Q: What does r2SCAN give for NbVW₆ (space group Cmmm)?
A: The D(E_F) with spin-orbit interaction is 0.36 per eV per atom and the SOC-corrected cohesive energy is 7.12 eV/atom.

Task: estimate the r2SCAN result for MgNbRuIr (space group F-43m).
Answer: D(E_F) with spin-orbit interaction 0.002 per eV per atom and SOC-corrected cohesive energy 5.67 eV/atom